| compound | space group | functional | result |
|---|---|---|---|
| RaSiO3 | P212121, #19 | r²SCAN | hole mass (along b) 4.4 m_e; hole mass (along a) 4.6 m_e; hole mass (along c) 9.5 m_e |
| Cs2RbPaS4 | P2/m | r2SCAN+rVV10 | hole mass (at 19° from c) 1.1 m_e; hole mass (along b) 1.2 m_e; hole mass (at 19° from the normal to the bc plane) 2.1 m_e |
| PuLiSe2 | R-3m, #166 | r²SCAN | hole mass (in the ab plane) 0.37 m_e; hole mass (along c) 3.2 m_e |
| Ca2PbTeO6 | R3 | r²SCAN | hole mass (in the ab plane) 5.4 m_e; hole mass (along c) 2.0 m_e |
| Cu2MnBr8 | P-1 | r2SCAN+U+rVV10 | hole mass (at 9° from [1−11]) 1.1 m_e; hole mass (at 19° from [011]) 10 m_e; hole mass (at 18° from [11−1]) 15 m_e |
| Eu(CH3ON)2(HCO2)3 | C2 | r²SCAN | hole mass (at 23° from the normal to the ab plane) 4.8 m_e; hole mass (along b) 23 m_e; hole mass (along [10−1]) 28 m_e |
| Th2TlRb3S6 | C2/m, #12 | r2SCAN+rVV10 | hole mass (at 7° from c) 0.89 m_e; hole mass (along b) 1.2 m_e; hole mass (at 7° from the normal to the bc plane) 8.2 m_e |
| LuKSiS4 | P21, #4 | r²SCAN | hole mass (along b) 1.2 m_e; hole mass (at 12° from [10−1]) 2.2 m_e; hole mass (at 6° from [101]) 8.3 m_e |
| KCrO6I | P21/c, #14 | r2SCAN+rVV10 | hole mass (along b) 9.7 m_e; hole mass (at 11° from a) 18 m_e; hole mass (at 11° from the normal to the ab plane) 30 m_e |
| C5H13N3O3 | P-1, #2 | r2SCAN+rVV10 | hole mass (at 14° from [110]) 14 m_e; hole mass (at 16° from [1−10]) 36 m_e |
| FeLa2CaO6 | P-1, #2 | r2SCAN+U | hole mass (at 16° from a) 9.1 m_e; hole mass (at 14° from [1−1−1]) 14 m_e; hole mass (at 22° from [01−1]) 32 m_e |
| AcLaK2S4 | P2/m, #10 | r2SCAN+rVV10 | hole mass (along a) 2.0 m_e; hole mass (along b) 2.1 m_e; hole mass (normal to the ab plane) 4.9 m_e |